Computed values

## Ni3PdO6 (#146)
r²SCAN+U results
effective density of states for holes at T = 300 K: 1.2e+20 cm^-3
energy separation to the next valence band of the same spin: 0.26 eV
absolute VBM↑–VBM↓ separation: 0.76 eV

## ordered Ga0.5Al0.5Sb (#115)
HSE06 with spin-orbit coupling where it matters, averaged at 300 K, over all directions results
avg. mh* at the HSE06 level: 0.32 m0

## Ni3AuGe6 (R-3m)
r²SCAN results
electron occupation of the 4p subshell per germanium atom: 2.7
centroid of the occupied Ge 4p PDOS (EF = 0): -4.24 eV

## LiMg2RuH7 (P63/mmc), electrons
r²SCAN+SOC results
thermopower at 900 K for a doping level of 1e+18 cm⁻³: -708 μV K⁻¹
thermopower at 900 K for a doping level of 1e+19 cm⁻³: -509 μV K⁻¹
thermopower at 900 K for a doping level of 1e+20 cm⁻³: -313 μV K⁻¹
thermopower at 900 K for a doping level of 1e+21 cm⁻³: -136 μV K⁻¹